Computed values

At the MACE-MPA-0 (machine-learned potential) level, CaCu2In (R-3m) (remark: without LO-TO splitting) shows a highest-frequency Γ mode without LO–TO splitting of 198 cm-1.

According to PBEsol, hexagonal K3Bi (P6_3/mmc) (at p = 4 GPa) (remark: without LO-TO splitting) has a highest-frequency Γ mode without LO–TO splitting of 167 cm-1.

At the r²SCAN+U level, Gd3CuO6 (P-1) (remark: without LO-TO splitting) shows a highest-frequency Γ mode without LO–TO splitting of 639 cm-1.

At the MACE-MPA-0+D3(BJ) (machine-learned potential) level, YLuMg2P2O2 (P2/m) (remark: without LO-TO splitting) shows a highest-frequency Γ mode without LO–TO splitting of 492 cm-1.